6H-SZn, antisite Zn on the S sublattice (ZnS), Wyckoff position 2b at (1/3, 2/3, 0.96), growth conditions that minimize the defect formation energy / r²SCAN with HSE06 band edges (remark: further charges may be stable) / ΔEf(q = +2) with the Fermi energy at the VBM -0.56 eV / ΔEf(q = +1) with the Fermi energy at the VBM 1.19 eV / ΔEf(q = 0) with the Fermi energy at the VBM 3.16 eV / ΔEf(q = -1) with the Fermi energy at the VBM 5.96 eV / ΔEf(q = -2) with the Fermi energy at the VBM 9.39 eV / ΔEf(q = -3) with the Fermi energy at the VBM 13.31 eV
cubic HgRh2Se4 in Fd-3m, antisite Hg on the Se sublattice (HgSe), growth conditions giving the lowest defect formation energy / r²SCAN with HSE06 band edges (remark: further charges may be stable) / ΔEf(q = +2) with the Fermi energy at the VBM 0.00 eV / ΔEf(q = +1) with the Fermi energy at the VBM 0.78 eV